Calculated properties

molybdenum trioxide (MoO$_3$) [P2$_1$, #4]
functional: DFT (r2SCAN)
total magnetic moment per formula unit: 0.00 μ_B